Simulation summary

formula; space group; functional; result
Y3RhAlIn2Ge2; #40; r2SCAN+rVV10; "unit-cell volume (36 atoms) 752.5 Å³; volume per atom 20.90 Å³"
Zr8Ir5RhCo2; #8; PBEsol; "unit-cell volume 556.4 Å³; number of formula units Z 2"
MnNiSi; #62; r2SCAN; "unit-cell volume (12 atoms) 143.6 Å³; volume per atom 11.97 Å³"
MnRh5Ni2; #139; r2SCAN; unit-cell volume (Z = 2) 208.5 Å³